DFT results

Calculations on clinopyroxene CoSrGe2O6 (temperature: 600 K) with r²SCAN+U yield a phonon thermal conductivity along the a axis of 2.7 W m⁻¹ K⁻¹, a lattice thermal conductivity along the b axis of 2.4 W m⁻¹ K⁻¹ and a lattice part of the thermal conductivity along c of 2.9 W m⁻¹ K⁻¹.

Calculations on Sn3Sc5 [No. 193] with r²SCAN+D3 yield an E_f of -0.8 eV atom⁻¹.

With r2SCAN meta-GGA, we obtain for InPdY [No. 62] an imaginary part of the interband dielectric function at 3 eV of 8.8 and an imaginary part of the interband dielectric function at 5 eV of 6.1.

With r2SCAN meta-GGA, we obtain for kesterite SnBeCu2Se4 a ⟨q_Bader⟩(Cu) of 0.42 e, a ⟨q_Bader⟩(Be) of 1.63 e, a ⟨q_Bader⟩(Sn) of 1.23 e and a ⟨q_Bader⟩(Se) of -0.92 e.